Calculated properties

With PBE+U, we obtain for O6 Re1 V2 (P42/mnm, #136) a unit cell volume of 199.1 Å³ and a number of formula units Z of 2.

With hybrid DFT (HSE06), we obtain for As3 Ga4 P1 (Amm2, #38) a unit cell volume of 376.3 Å³ and a number of formula units Z of 2.